Q: What does MACE-MPA-0 (machine-learned potential) give for InTaO4 (P-4m2)?
A: The unit-cell volume is 69.53 Å³ and the number of formula units Z is 1.

Task: estimate the LDA result for PbBrI (R-3m).
Answer: unit cell volume (hexagonal axes, 18 atoms) 641.7 Å³ and volume per atom 35.65 Å³

Q: What does r2SCAN give for MgSc2ZrO (P4/mmm)?
A: The conventional cell volume (Z = 1) is 89.71 Å³ and the volume per atom is 17.94 Å³.

Q: What does PET-MAD-S 1.6 (machine-learned potential) give for InGaAl2N4 (Pm)?
A: The unit cell volume is 94.59 Å³ and the number of formula units Z is 1.

Task: estimate the r2SCAN result for TlVF8 (Amm2).
Answer: cell volume 266.7 Å³ and number of formula units Z 2

Task: estimate the r2SCAN result for BaGaAl (P-6m2).
Answer: conventional cell volume (3 atoms) 90.06 Å³

Q: What does r2SCAN give for Ca5LaGa6 (Cmmm)?
A: The volume of the unit cell (Z = 2) is 595.2 Å³.

Q: What does PET-OMat-S+D3(BJ) (machine-learned potential) give for HgZn4SeS3Te (Pm)?
A: The volume of the unit cell is 453.2 Å³, the number of formula units Z is 2 and the volume per atom is 22.66 Å³.

Task: estimate the r2SCAN result for PbCdSnTe3 (Imm2).
Answer: cell volume V 381.8 Å³, number of atoms in the cell 12 and volume per atom 31.81 Å³

Task: estimate the PBEsol result for Ni3Sn (I4/mmm).
Answer: unit cell volume (8 atoms) 99.54 Å³

Q: What does LDA give for orthorhombic InS (Pnnm)?
A: The cell volume is 179.5 Å³ and the number of atoms in the cell is 8.

Task: estimate the r2SCAN+rVV10 result for Sc3SbTe2 (Immm).
Answer: unit cell volume 302.3 Å³, number of atoms in the cell 12 and volume per atom 25.19 Å³